DFT results

## Cs1 F4 H5 I2 O6 in P21/c
r2SCAN meta-GGA results
nearest neighbours (H–O): 0.99 Å
nearest neighbours (I–O): 1.77 Å
nearest neighbours (I–F): 2.00 Å
nearest neighbours (Cs–F): 3.08 Å

## K2 O6 Pa1 Pt1 in Fm-3m
r2SCAN meta-GGA results
states at the Fermi level: 0.45 per eV per atom

## CoPS in Pbca
r2SCAN + spin-orbit coupling results
remark: The undoped crystal's own electrons and holes change the coefficient by 10 μV/K or more up to 10¹⁸ per cm³ at 900 K, and the second set's often at heavier doping and lower temperature too. Those values hang on the gap, and on giving electrons and holes the same relaxation time. r2SCAN usually makes a gap too narrow. HSE06 gives these bands a gap of 1.88 eV
undoped conductivity over relaxation time (600 K): 9.1e-05 ×10¹⁸ per Ω m s
undoped conductivity over relaxation time (900 K): 0.0086 ×10¹⁸ per Ω m s

## Ba1 Co1 La1 O4 in P212121
HSE06 hybrid DFT results
sizes of the largest moments within atomic spheres (Co): 2.86 μB
sizes of the largest moments within atomic spheres (O): 0.19 μB

## Au2 Cr1 Pd3 in Cmmm
r2SCAN + spin-orbit coupling results
magnetic anisotropy constant: 1.06 MJ/m³
magnetic anisotropy energy: 0.62 meV per magnetic atom

## Au2 Cr1 in Pnma, under 12 GPa
TASK results
net magnetic moment: 0.00 μB per atom

## Ag1 Hf1 Rb1 Te3 in P21/m
r2SCAN+rVV10 results
band centre from the valence band top (filled shells, Te 5s): -11.22 eV
electrons per atom (filled shells, Te 5p): 4.7
band centre from the valence band top (filled shells, Te 5p): -2.68 eV

## C7H14CuN4S2 in P21
r2SCAN+rVV10 results
hole mass (at 22° from [101]): 2.7 m_e
hole mass (at 5° from [10−1]): 6.4 m_e
hole mass (along b): 9.3 m_e